Simulation summary

Formula & Space group & Theory & Result \\
\hline
CoAgSi$_2$ & Pmc2$_1$ & PBEsol & unit-cell volume 109.7 Å³; number of formula units Z 2 \\
Ta3Zn3N & Fd-3m & r²SCAN & unit-cell volume 1548 Å³; number of formula units Z 16; volume per atom 13.82 Å³ \\
CSi$_7$ & Pmm2 & PET-OMAD-S (machine-learned potential) & unit-cell volume (8 atoms) 136.9 Å³; volume per atom 17.11 Å³ \\
Co$_2$Al$_3$ & P$\bar{3}$m1 & r²SCAN & unit-cell volume 66.90 Å³; number of atoms in the cell 5 \\
BiTe & P$\bar{3}$m1 & LDA & unit-cell volume (Z = 6) 393.2 Å³; volume per atom 32.77 Å³ \\
BaLa2FeO6 & R-3 & PET-OMat-S (machine-learned potential) & unit-cell volume (hexagonal axes) 490.9 Å³; number of atoms in the cell 30 \\
Pr4MgNi & F-43m & r²SCAN & unit-cell volume 2835 Å³; number of formula units Z 16 \\
VAu$_7$ & Fm$\bar{3}$m & HSE06 & unit-cell volume (32 atoms) 561.6 Å³; volume per atom 17.55 Å³ \\